Simulation summary

compound, space group, system, functional, lowest zone-centre optic mode frequency (negative when imaginary) [1/cm], mean high-frequency relative permittivity, n∞ (orientational average)
Ag4TiTe4, I-42m, -1.5% biaxial strain in the (110) plane, r2SCAN meta-GGA, 28.22, 9.427, 3.070